Calculated properties

Task: estimate the r²SCAN+rVV10 shifted to the HSE06 gap result for ordered Sn0.5Ge0.5Cl2 (space group #12).
Answer: refractive index at 589 nm (perpendicular to the bc plane) 2.19, refractive index at 589 nm (along b) 2.30 and refractive index at 589 nm (along c) 2.31

Q: What does r²SCAN+rVV10 shifted to the HSE06 gap give for FrAuCl4 (space group #15)?
A: The refractive index at 589 nm (perpendicular to the ab plane) is 1.83, the refractive index at 589 nm (along b) is 2.02 and the refractive index at 589 nm (along a) is 2.15.